First-principles data

monoclinic RhAs2O6 (space group C2/m, No. 12); DFT-r2SCAN; ΔE_hull 62 meV atom⁻¹; cohesive energy per atom 4.23 eV per atom; theoretical density 6.25 g cm⁻³
L21 InCu2Y; MS-PBEl; density of states within about 0.2 eV of the Fermi energy 0.344 states/eV per atom; average electron speed at the Fermi level 6.846 10⁵ m/s
tetragonal CuNiTi6 (space group I4/mmm, No. 139); r²SCAN + spin-orbit coupling; orbital moment of Ni for a-axis magnetisation 0.030 μ_B
rhombohedral OsKBr6 (space group R-3m, No. 166); r²SCAN+rVV10 shifted to the HSE06 gap; calculated blueshift of the absorption onset from the bandgap 0.26 eV; direct-transition absorption onset at α = 10 × 10⁴ cm⁻¹ 1.79 eV; α_dir(589 nm) 30 per μm; limiting efficiency of a 0.5-micrometre-thick solar cell based on the direct absorption spectrum 25.1 %